{"compound": "Na5NpO6", "space_group": "C2/m, #12", "method": "r2SCAN", "density [g/cm³]": 4.83, "energy above competing phases [meV/atom]": -40, "cohesive energy [eV/atom]": 4.50}
{"compound": "Pt2Si", "space_group": "I4/mmm", "system": "+3% biaxial strain in the (001) plane", "method": "r2SCAN", "lowest optical phonon at the zone centre (negative if imaginary) [cm⁻¹]": 156.7}
{"compound": "Cl2GeY2", "space_group": "P-3m1, #164", "method": "HSE06", "computed band gap [eV]": 0.44}
{"compound": "Al2CuRh", "space_group": "P3m1, #156", "method": "WC", "mean Fermi velocity [10⁵ m/s]": 5.611}
{"compound": "CuSnZr", "space_group": "P63mc, #186", "method": "r2SCAN", "density [g/cm³]": 8.06, "energy above competing phases [meV/atom]": 9, "cohesive energy [eV/atom]": 4.71, "states at Fermi level [per eV per atom]": 0.39}
{"compound": "K3LiN4O12", "space_group": "R3m, #160", "system": "spin-paired calculation", "method": "r2SCANh", "volume [Å³/atom]": 15.0}
{"compound": "spinel MgV2O4", "space_group": "Fd-3m", "system": "double counting: following, kelvin: 600", "method": "PBEsol+DMFT at 600 K, paramagnetic", "gap of the paramagnet by DMFT [eV]": 0.4, "paramagnet's largest lasting local moment along one axis by DMFT [μB]": 1.9, "largest instantaneous local moment along one axis by DMFT [μB]": 2.14}
{"compound": "L12 Pt3Sc", "space_group": "Pm-3m, #221", "method": "r2SCAN", "lowest optical phonon at the zone centre (negative if imaginary) [cm⁻¹]": 121.1, "electron-phonon coupling constant λ": 0.334, "electrons' mean free path at 300 K [nm]": 8.669}
{"compound": "Gd3NbSb5", "space_group": "P63/mcm, #193", "method": "PBE+U", "largest spin moment on one atom [μB]": 6.930}
{"compound": "DyNaO6Ti2", "space_group": "R3, #146", "method": "r2SCAN", "density [g/cm³]": 5.58}
{"compound": "Na5LuW4O16", "space_group": "I41/a", "method": "r2SCAN", "density [g/cm³]": 5.87, "energy above competing phases [meV/atom]": 0, "cohesive energy [eV/atom]": 5.86}
{"compound": "BiCFO3", "space_group": "Fdd2, #43", "method": "HSE06", "computed least direct gap [eV]": 6.09, "computed band gap with spin-orbit coupling [eV]": 5.18, "density [g/cm³]": 3.63, "energy above competing phases [meV/atom]": 67}